{"formula": "Y4GaN3", "sg": "P63/mmc", "case": "(0001) surface", "xc": "r²SCAN", "surface energy per unit area [J/m^2]": 1.64}
{"formula": "(211)-oriented Bi16O25 surface", "sg": "I-42m, tetragonal", "xc": "r2SCAN+rVV10", "remark": "perhaps lowered by a distortion", "surface energy per unit area [J/m^2]": 0.59}
{"formula": "(11-20)-oriented RbCrF6 surface", "sg": "R-3, rhombohedral", "case": "t_film = 3.8 Å", "xc": "MACE-MPA-0+D3(BJ) (machine-learned potential)", "remark": "doubtful", "surface energy per unit area [J/m^2]": 0.20}
{"formula": "(001)-oriented NbPt2Zn surface", "sg": "P4/mmm, tetragonal", "case": "top layer a half-occupied layer of Zn, then Pt", "xc": "r²SCAN", "surface energy per unit area [J/m^2]": 1.77}
{"formula": "(11-20)-oriented Ti3WAl2C2 surface", "sg": "P3m1, trigonal", "case": "t_film = 4.5 Å", "xc": "HSE06", "remark": "doubtful: it includes the strain energy of another functional's geometry", "surface energy per unit area [J/m^2]": 2.75}
{"formula": "(211)-oriented BiTe surface", "sg": "Fm-3m, cubic", "xc": "r2SCAN+rVV10", "surface energy per unit area [J/m^2]": 0.22}
{"formula": "(001)-oriented AlSiP3 surface", "sg": "Pnma, orthorhombic", "case": "top layer 2 P, then P", "xc": "r²SCAN", "surface energy per unit area [J/m^2]": 0.76}
{"formula": "(100)-oriented alpha-Na2UO4 surface", "case": "t_film = 11.4 Å", "xc": "r2SCAN+D3(BJ)", "surface energy per unit area [J/m^2]": 0.76}
{"formula": "(010)-oriented Sr2AuIn3 surface", "sg": "Cm, monoclinic", "case": "t_film = 9.7 Å", "xc": "PET-OMat-S (machine-learned potential)", "surface energy per unit area [J/m^2]": 0.59}
{"formula": "(001)-oriented V3Te2 surface", "sg": "I4/mmm, tetragonal", "xc": "r²SCAN", "surface energy per unit area [J/m^2]": 0.07}
{"formula": "(111)-oriented Cr16SiB15 surface", "sg": "Amm2, orthorhombic", "case": "nonmagnetic calculation", "xc": "PBEsol", "surface energy per unit area [J/m^2]": 2.88}
{"formula": "(101)-oriented Sc2SnO surface", "sg": "Pnma, orthorhombic", "xc": "r²SCAN", "surface energy per unit area [J/m^2]": 1.04}
{"formula": "(11-20)-oriented Nd2Co13Ru4 surface", "sg": "R3m, rhombohedral", "xc": "r²SCAN", "surface energy per unit area [J/m^2]": 2.06}
{"formula": "(001)-oriented TiPdP surface", "sg": "Pnma, orthorhombic", "case": "t_film = 3.6 Å", "xc": "SevenNet-l3i5 (machine-learned potential)", "surface energy per unit area [J/m^2]": 1.32}
{"formula": "(110)-oriented CaCu2O4 surface", "sg": "I4_1/a, tetragonal", "case": "top layer a half-occupied layer of Ca, then O", "xc": "r²SCAN", "surface energy per unit area [J/m^2]": 1.49}